{"compound": "Li2GeTe3", "space_group": "Imm2, No. 44", "method": "DFT-PBEsol", "cell volume V (12 atoms) [Å³]": 353.5}
{"compound": "Ag3RuS8", "space_group": "P2/m, No. 10", "method": "optB86b-vdW", "conventional cell volume (Z = 1) [Å³]": 226.8}
{"compound": "Sn5Pb4Si", "space_group": "Cm, No. 8", "method": "DFT-r2SCAN", "cell volume [Å³]": 721.2, "number of atoms in the cell": 20}
{"compound": "La5Au2Sn", "space_group": "I4/mcm", "method": "DFT-r2SCAN", "conventional cell volume (32 atoms) [Å³]": 995.2}
{"compound": "copper chromium disulfide (CuCrS2)", "space_group": "P63/mmc, No. 194", "method": "DFT-PBEsol", "unit-cell volume (8 atoms) [Å³]": 141.1}
{"compound": "thallium gallium selenide (TlGaSe2)", "space_group": "I4/mcm, No. 140", "method": "DFT-r2SCAN", "conventional cell volume [Å³]": 423.7, "number of atoms in the cell": 16}
{"compound": "SmMgPt", "space_group": "P-62m, No. 189", "method": "DFT-r2SCAN", "cell volume [Å³]": 197.5, "number of formula units Z": 3, "volume per atom [Å³]": 21.95}
{"compound": "InAsS2", "space_group": "P-6m2, No. 187", "method": "DFT-PBEsol", "unit cell volume (Z = 1) [Å³]": 87.18, "volume per atom [Å³]": 21.80}